DFT results

BaTaNiSe3 in Cmcm
functional: r2SCAN+rVV10
energy of formation: -1.12 eV per atom

Cs3Na2I3Br2 in I4/mmm
functional: r2SCAN+rVV10
energy of formation: -1.74 eV per atom